First-principles data

r²SCAN, from the optical spectrum gives Sc4SbSeI4 in P2/m, #10 an ω_p,intra of 2.52 eV.

r²SCAN, from the optical spectrum gives anti-ThCr2Si2-type BiEr2O2 an ω_p,intra of 4.91 eV.